Task: estimate the r²SCAN+rVV10 result for Ca6Bi2S9 (P-31m).
Answer: net spin moment 0.00 μB per atom

Task: estimate the r²SCAN+rVV10 with HSE06 band edges result for $\mathrm{V_{Cs}}$ in elpasolite Cs$_2$NaErCl$_6$ (remark: further charges may be stable).
Answer: number of unpaired electrons (q = 0) 1 and number of unpaired electrons (q = -1) 0.00

Task: estimate the r²SCAN result for SrMgRhZn (R3m).
Answer: volume 24.0 A^3/atom

Q: What does r²SCAN give for MgRh$_{14}$Ir (P4/mmm)?
A: The Mg-site V$_{zz}$ is -0.09 ×10²¹ V/m², the η$_Q$(Mg) is 0.00, the absolute value of the nuclear quadrupole coupling constant of magnesium is 0.455 MHz and the highest-frequency Mg NQR line is 0.137 MHz.